r2SCAN gives Hf2ZnB2 (space group Cmmm) a magnetization M of 0.00 μB per atom.